| Crystal | Symmetry | Method | Remark | Result |
|---|---|---|---|---|
| rhombohedral VI3 | - | r²SCAN+rVV10 | - | magnetic moment 0.00 μB/formula unit |
| rhombohedral Sr2MgTeO6 | R-3m | r2SCAN meta-GGA | - | magnetic moment per formula unit 0.00 μB |
| TiV2TaO8 | Pm | SCAN | another spin order may be lower | magnetic moment 3.0 μB per formula unit |
| tetragonal Ca2TiMnBi4 | P-4m2 | DFT (PBEsol) | doubtful; another spin order may be lower | total magnetic moment 2.80 μB per formula unit |
| orthorhombic RbAu3Tl | Cmcm | r2SCAN meta-GGA | - | total spin moment 0.00 μB per formula unit |
| Pd3S | R32 | r2SCAN meta-GGA | - | magnetic moment 0.00 μB/formula unit |
| cubic ReFeRhGe | F-43m | WC | another spin order may be lower | total magnetic moment 2.66 μB per formula unit |
| orthorhombic Sc6Ir2Al | Immm | r2SCAN meta-GGA | - | magnetic moment per formula unit 0.00 μB |
| orthorhombic ScMnB4 | Pbam | r2SCAN meta-GGA | - | magnetic moment 0.00 μB per formula unit |
| rhombohedral CdIn4P4S | R3m | HSE06 hybrid DFT | - | magnetic moment 0.00 μB/formula unit |
| monoclinic Na2BiFeO4 | P2/m | DFT (PBEsol) | - | magnetic moment 0.00 μB per formula unit |
| rhombohedral TlScSe2 | R-3m | HSE06+D3 | - | net moment per formula unit 0.00 μB |
| monoclinic Cu2InBr8 | C2/m | r²SCAN+rVV10 | - | magnetic moment 1.00 μB/formula unit |
| orthorhombic VCoAs | Pnma | r2SCAN meta-GGA | - | net moment per formula unit 0.00 μB |
| rhombohedral YInS2 | R-3m | r²SCAN+rVV10 | - | net magnetic moment 0.00 μB per formula unit |
| rhombohedral NiBe3Al2 | R-3m | r2SCAN meta-GGA | - | net magnetic moment 0.00 μB per formula unit |
| SrPdO3 | Pnma | r2SCAN meta-GGA | - | magnetic moment per formula unit 0.00 μB |
| monoclinic MnGeCl4 | C2/m | r²SCAN+rVV10 | other calculations of this phase find no net moment | M_tot per f.u. 5.00 μB |
| tetragonal LaTi2Mn3 | P4/mmm | PBEsol+U | another spin order may be lower | total magnetic moment 4.83 μB per formula unit |
| rhombohedral Fe3SeO6 | R3 | DFT (PBEsol) | another spin order may be lower | net magnetic moment 4.43 μB/formula unit |
| L12 Fe3Ga | - | MS2 | - | M_tot per f.u. 6.91 μB |
| tetragonal KSrMn2Sb4 | P4mm | DFT (PBE) | - | net magnetic moment 0.00 μB/formula unit |
| tetragonal Pb2TiNbO6 | P4/mmm | LAK | another spin order may be lower | total magnetic moment 0.64 μB per formula unit |
| trigonal Co3TiS5 | P-3m1 | r²SCAN+rVV10 | the magnetic order is undecided | total spin moment per formula unit 0.13 μB |
| MgAl2Cl8 | C2/c | r²SCAN+rVV10 | - | total spin moment 0.00 μB per formula unit |
| IrMn | P4/mmm | r²SCAN+SOC | - | total spin moment 0.00 μB per formula unit |
| Co3Mn2Pd2Ni | P-4m2 | v2-sregTM | another spin order may be lower | magnetic moment 13.59 μB per formula unit |
| Sc3IrC | Pm-3m | DFT (PBE) | - | magnetic moment 0.00 μB/formula unit |
| CuCrTeO6 | P42nm | r²SCAN+U | - | net moment per formula unit 1.00 μB |
| rhombohedral TlScTe2 | R-3m | HSE06 hybrid DFT | - | total magnetic moment 0.00 μB per formula unit |
| tetragonal BiFe2AlO6 | P4/mmm | r²SCAN+SOC | another spin order may be lower | magnetic moment 7.02 μB per formula unit |
| hexagonal U3TiGe5 | P6_3/mcm | r2SCAN meta-GGA | - | total magnetic moment 2.14 μB per formula unit |